Computed values

monoclinic CsCu<sub>3</sub>Zn<sub>2</sub>V<sub>2</sub>O<sub>10</sub>Cl in #5 by r²SCAN => VB1–VB2 splitting in the spin channel of the VBM 0.01 eV
Li2MgRuO4 in P2/m by r²SCAN => VB1–VB2 splitting in the spin channel of the VBM 0.61 eV
monoclinic Cs<sub>2</sub>PuBr<sub>4</sub>Cl<sub>2</sub> in #12 by r²SCAN+rVV10 => VB1–VB2 splitting in the spin channel of the VBM 0.04 eV
BaCuTeO6 in P312 by r²SCAN => VB1–VB2 splitting in the spin channel of the VBM 0.50 eV
rhombohedral Mn<sub>7</sub>F<sub>16</sub> in #148 by r²SCAN+U => VB1–VB2 splitting in the spin channel of the VBM 0.01 eV
monoclinic C<sub>2</sub>H<sub>12</sub>FFeN<sub>6</sub>O<sub>8</sub>S<sub>2</sub> in #15 by r²SCAN+rVV10 => VB1–VB2 splitting in the spin channel of the VBM 0.00 eV
monoclinic TiCl<sub>3</sub> in #15 by r²SCAN+U+rVV10 => VB1–VB2 splitting in the spin channel of the VBM 0.01 eV
triclinic TlMnIn<sub>2</sub>O<sub>6</sub> in #1 by r²SCAN+U => VB1–VB2 splitting in the spin channel of the VBM 0.93 eV
orthorhombic CoMnCrO<sub>4</sub> in #74 by r²SCAN+U => VB1–VB2 splitting in the spin channel of the VBM 0.00 eV
tetragonal K<sub>2</sub>NiF<sub>5</sub> in #123 by r²SCAN+U => VB1–VB2 splitting in the spin channel of the VBM 0.58 eV
rhombohedral Tb<sub>7</sub>MnBr<sub>12</sub> in #148 by r²SCAN+rVV10 => VB1–VB2 splitting in the spin channel of the VBM 0.00 eV
fingerite (Cu<sub>11</sub>V<sub>6</sub>O<sub>26</sub>) by r²SCAN => VB1–VB2 splitting in the spin channel of the VBM 0.00 eV